crystal  space group  case  theory  result
2H-molybdenum ditelluride  -  vacancy on the Te sublattice  r2SCAN+rVV10 with HSE06 band edges  unpaired-electron count n_unp at a net charge of 0 0.00; unpaired-electron count n_unp at a net charge of -1 1
K2Nb4O11  P-1  -  r2SCAN  shear modulus of elasticity 91 GPa; E-modulus 231 GPa
Tl2HgUBr8  P2/m, No. 10  -  r2SCAN+U  average volume per atom 39.1 Å³ per atom
CaMg2WN4  Pmn21  -  r2SCAN  phonon cut-off frequency ν_max 930 cm⁻¹; highest Γ-point LO phonon wavenumber 930 cm⁻¹; average phonon wavenumber 400 cm⁻¹; Debye characteristic temperature from the first moment of the phonon spectrum 767 K; largest phonon band gap 132 cm⁻¹; ZPVE 74.3 meV atom⁻¹